Calculated properties

- FeCo8Ni3 (space group P-31m): PET-OMat-S (machine-learned potential) volume of the unit cell 130.7 Å³, number of formula units Z 1
- TiTa (space group #123): TPSS unit cell volume 35.10 Å³, number of atoms in the cell 2
- Ba3IrO6 (space group #12): MACE-MPA-0 (machine-learned potential) (remark: not the ground state) unit cell volume (20 atoms) 350.6 Å³
- Y3Pd2Mg4 (space group #12): r2SCAN cell volume (18 atoms) 429.1 Å³
- Mg5ZnO6 (space group #123): MACE-MPA-0 (machine-learned potential) cell volume (12 atoms) 116.9 Å³
- La4Ga3 (space group R-3m): r2SCAN unit-cell volume (hexagonal axes) 621.2 Å³, number of formula units Z 3
- Os4AlSi3 (space group #123): PBEsol unit cell volume (16 atoms) 205.0 Å³
- Cs2PdI2Br4 (space group #139): r2SCAN+rVV10 unit cell volume 629.1 Å³, number of formula units Z 2
- Sb2SiSe7 (space group #1): r2SCAN+rVV10 unit cell volume 277.5 Å³, number of atoms in the cell 10
- BaAgO2 (space group #123): WC cell volume (4 atoms) 66.06 Å³
- TaMnCoRh (space group #119): PET-OMat-S (machine-learned potential) (remark: doubtful: it relaxed to a cell whose proportions differ from the given one's by over 8%) cell volume 112.9 Å³, number of formula units Z 2, volume per atom 14.11 Å³
- ordered RbAuSe0.5Te0.5 (space group #38): HSE06 volume of the conventional unit cell 450.3 Å³, number of atoms in the cell 12
- B6As5Sb (space group #6): GFN1-xTB (tight binding) unit cell volume 162.9 Å³, number of formula units Z 1, volume per atom 13.57 Å³
- MoZn2Ga (space group #123): r2SCAN cell volume V 57.28 Å³, number of formula units Z 1
- GaAl2N3 (space group #157): PBEsol cell volume 129.2 Å³, number of formula units Z 2
- Ni2NbAl (space group Fm-3m): r2SCAN conventional cell volume 210.9 Å³, number of formula units Z 4
- Sc8AuGa2 (space group #12): r2SCAN volume of the unit cell (Z = 2) 484.0 Å³, volume per atom 22.00 Å³
- TiRuAs (space group #189): r2SCAN conventional cell volume (9 atoms) 134.1 Å³
- BaAu2GaGe (space group #119): r2SCAN cell volume V 231.7 Å³, number of formula units Z 2
- ZrTiCSe (space group P63mc): r2SCAN unit cell volume 119.8 Å³, number of formula units Z 2
- chalcopyrite copper indium sulfide: PBEsol cell volume (16 atoms) 333.0 Å³
- K6Mn7Sb3O18 (space group #2): r2SCAN+U cell volume 965.6 Å³, number of formula units Z 2, volume per atom 14.20 Å³
- ZnBeGeSiN4 (space group Pmn21): HSE06 conventional cell volume 309.4 Å³, number of formula units Z 4
- TaMoSiC3 (space group #156): PET-OMat-S (machine-learned potential) conventional cell volume 75.33 Å³, number of formula units Z 1
- CsLu(SO4)2 (space group #164): r2SCAN unit cell volume (Z = 1) 217.3 Å³
- ordered Ge0.5Si0.5O2 (space group #65): WC conventional cell volume (12 atoms) 103.2 Å³, volume per atom 8.603 Å³
- TiSiCSn (space group #25): PBEsol unit-cell volume (4 atoms) 68.03 Å³
- LiNi7 (space group #225): AM05 unit cell volume 329.6 Å³, number of atoms in the cell 32
- CaPdSn (space group #62): r2SCAN unit cell volume (12 atoms) 271.8 Å³, volume per atom 22.65 Å³
- CuPdFeF6 (space group #102): PBE+U unit cell volume 238.0 Å³, number of atoms in the cell 18
- Ti2VIr (space group #40): r2SCAN conventional cell volume 238.2 Å³, number of formula units Z 4
- CdPb4Se5 (space group #139): r2SCAN unit cell volume (Z = 2) 568.3 Å³